Formula & Space group & Case & Method & Remark & Result \\
\hline
ordered InBr0.6Cl0.4 & C2/m & - & r2SCAN+rVV10 & - & minimum In–Cl interatomic distance 3.15 Å; minimum In–Br interatomic distance 3.33 Å \\
monoclinic LiO2Y & - & - & r2SCAN & - & lattice thermal conductivity along the most conductive direction at 300 K (BTE, r2SCAN) 7.89 W/(m K); κL(isotopically pure)/κL(natural) − 1 (r2SCAN, 300 K) 0.57 % \\
NaNdO2 & I41/amd & at 600 K & r2SCAN & - & lattice thermal conductivity 2.8 W/(m K); isotopically pure lattice thermal conductivity 2.8 W/(m K); κL at 100 nm grain size 2.1 W/(m K); thermal diffusivity α (lattice only) 1.1 mm²/s; volumetric heat capacity at constant volume 2.58 MJ/(m³ K); mode-heat-capacity-weighted average anharmonic linewidth as a percentage of frequency 7.7 \\
DyIr2B2 & Fddd & - & r2SCAN & - & C44 44.3 GPa; C55 103 GPa; C66 80.7 GPa \\
La3IrAl3Sn2 & P-62m & - & r2SCAN & - & La-site Vzz -4.43 ×10²¹ V/m²; absolute value of the nuclear quadrupole coupling constant of lanthanum 22.1 MHz; highest ν_NQR(La) 4.73 MHz; Al-site Vzz -2.75 ×10²¹ V/m²; electric field gradient asymmetry η at the aluminum nucleus 0.02 \\
MgNb2O6 & C2/m & - & r2SCAN & - & average Bader volume of Mg 5.4 Å³; average Bader volume of Nb 9.4 Å³; average Bader volume of O 14.5 Å³ \\
Rb2Sc2PaS6 & C2/m & - & r2SCAN+rVV10 & - & energy above the hull (EAH) 10 meV per atom; E_coh per atom 5.22 eV atom⁻¹; density 3.78 g/cm³; DFT+SOC formation energy -1.998 eV atom⁻¹ \\
Ba3Nb6O26Si4 & P-62m & p-type conduction & r2SCAN with spin–orbit coupling & The holes are so heavy that they may hop rather than move in bands, which the calculation assumes & maximum power factor per unit relaxation time (PF/τ) at 300 K 13 ×10¹⁰ W/(m K² s); maximum power factor per unit relaxation time (PF/τ) at 600 K 13 ×10¹⁰ W/(m K² s); maximum power factor per unit relaxation time (PF/τ) at 900 K 12 ×10¹⁰ W/(m K² s) \\
Ba2CaH6 & Fm-3m & - & r2SCAN & - & lowest zone-center optical phonon frequency (negative if imaginary) -312.4 cm^-1; average ε∞ 4.149; static refractive index n(0) averaged over directions 2.037; birefringence (ne − no) 0.000 \\
HfMn3Pt12 & P4/mmm & - & r2SCAN with spin–orbit coupling & - & spin magnetization 0.66 T \\
sulvanite-type Cu3Te4V & P-43m & Mo at the vanadium position (Mo_V), in the growth that favours it most & r2SCAN+rVV10 with HSE06 band edges & further charges may be stable & formation energy with the Fermi level at midgap 0.25 eV \\
Na2NiSi11 & P4_2/mmc & - & HSE06 & - & theoretical band gap 0.00 eV \\
Cu2CdSnTe2Se2 & Fmm2 & neutral Se vacancy, Se-rich & r2SCAN+rVV10 & - & formation energy E_f 2.06 eV \\
Mn3NiO12Y4 & P-1 & - & r2SCAN+U & - & effective mass of electrons 1.20 m_0 \\
Ge2MgSrZn2 & - & (11-20)-cut slab, about 9 Å thick (on the ordered crystal's own axes), with Cd for the outermost Zn & HSE06 & - & theoretical band gap 0.00 eV \\
Sc2AsSe & P63/mmc & - & r2SCAN & - & bulk elastic modulus 89 GPa \\
Cr2IrRu5 & Amm2 & - & r2SCAN & - & C44 166 GPa; C55 144 GPa; C66 137 GPa \\
O2Zr & - & (110)-cut slab, about 7 Å thick & HSE06 & - & valence band maximum below the vacuum level 6.74 eV \\
GaLiN2Sr & C2/m & - & r2SCAN & - & phonon contribution to the Helmholtz free energy (T = 50 K) 63 meV per atom; phonon contribution to the Helmholtz free energy (T = 100 K) 61 meV per atom; phonon contribution to the Helmholtz free energy (T = 200 K) 51 meV per atom; phonon contribution to the Helmholtz free energy (T = 298 K) 34 meV per atom; phonon contribution to the Helmholtz free energy (T = 600 K) -56 meV per atom; phonon contribution to the Helmholtz free energy (T = 1000 K) -232 meV per atom \\
As4SSeTe4 & P2/m & - & rVV10 & - & lowest zone-center optical phonon frequency (negative if imaginary) -32.12 cm^-1 \\
TaRu5 & Amm2 & - & r2SCAN & - & volume per atom 14.2 Å3/atom \\
NbTe2 & Fmm2 & - & r2SCAN+rVV10 & - & 4d orbital population per Nb atom (occupied states) 4.3; centre of gravity of the occupied Nb 4d states with respect to the Fermi energy -2.35 eV; 5s orbital population per Te atom (occupied states) 1.8; centre of gravity of the occupied Te 5s states with respect to the Fermi energy -11.13 eV; 5p orbital population per Te atom (occupied states) 4.2; centre of gravity of the occupied Te 5p states with respect to the Fermi energy -2.76 eV \\
As4Mg5Sr & P-3m1 & on the lattice of SrMg5P4 & B3PW91 & - & theoretical smallest direct gap 2.737 eV \\
GaGe4Hf3Te & I-4m2 & - & r2SCAN+rVV10 & - & density 10.04 g/cm³; E_coh per atom 5.25 eV atom⁻¹; DOS(EF) 0.273 per eV per atom \\